LiSb4Se7 in P-3m1 by r2SCAN+rVV10 -> net magnetization 0.0 μ_B/atom
AgAuP3 in C2/m by HSE06 with spin–orbit coupling -> undoped Seebeck coefficient along the best-conducting direction at 300 K -671 uV/K, undoped Seebeck coefficient along the best-conducting direction at 600 K -393 uV/K, undoped Seebeck coefficient along the best-conducting direction at 900 K -299 uV/K, undoped Seebeck coefficient along the second-best conducting direction at 300 K 11 uV/K, undoped Seebeck coefficient along the second-best conducting direction at 600 K 47 uV/K, undoped Seebeck coefficient along the second-best conducting direction at 900 K 66 uV/K
ZrAuIn in F-43m, point defect V_In, in the growth environment that most promotes this defect by r2SCAN with HSE06 band edges -> ΔH_f (E_F = E_VBM + E_g/2) 3.18 eV
Sr2AlO4 in I4/mmm, (100) facet, 9.4 Å thick film by DFT (r2SCAN) -> surface energy σ 1.1 J/m²
Ba2LaMg in P4mm by DFT (r2SCAN) -> saturation magnetisation μ_0M_s 0.044 T, spin polarization ratio at the Fermi level 44 %
CsKBrI in R3m, -1% [0001] uniaxial strain by SCAN+rVV10 -> mean atomic volume 45 Å3/atom
Fe6Co2PdNi in P4mm by hybrid DFT (HSE06) -> theoretical E_g 0.0 eV
Zr2ON2 in I4/mmm by DFT (r2SCAN) -> electron band mass 0.40 m_e
Ti2PtP2 in P6_3/mmc by DFT (r2SCAN) -> density of states at the Fermi energy including spin-orbit interaction 0.37 per eV per atom, atomization energy per atom with SOC 5.23 eV per atom
KBe2(BO3)F2 in R32 by DFT (r2SCAN) -> electron band mass 0.59 m_e
BeSnN2 in Pna2_1, absolute temperature 600 K by DFT (r2SCAN) -> frequency below which phonons contribute 50% of κ_L 76 1/cm, frequency below which phonons contribute 90% of κ_L 190 1/cm
Y2FeCo2 in Immm by DFT (r2SCAN) -> logarithmic volume derivative of the magnetic moment 0.94, bulk modulus under hydrostatic loading 92.4 GPa
CdGa4Sb4Se in R3m by r2SCAN with spin–orbit coupling (remark: The undoped crystal's own electrons and holes change the coefficient by 10 μV/K or more up to 10¹⁸ per cm³ at 600 K and up to 10¹⁹ at 900 K, and the second set's often at heavier doping and lower temperature too. Those values, of which some even have their sign reversed, hang on the gap, and on giving electrons and holes the same relaxation time. r2SCAN usually makes a gap too narrow. HSE06 gives these bands a gap of 0.60 eV) -> 300 K intrinsic carrier concentration 4.2e+15 cm^-3, 600 K intrinsic carrier concentration 2.2e+17 cm^-3, 900 K intrinsic carrier concentration 1.5e+18 cm^-3
Rb2LaYS4 in P2/m by hybrid DFT (HSE06) -> theoretical E_g 3.3 eV
Fr2NaInF6 in Fm-3m by LDA+SOC -> lowest ω_opt(Γ) (< 0 if imaginary) 62.40 1/cm
MgCuInTe3 in Cm by DFT (r2SCAN) -> mean atomic volume 32 Å3/atom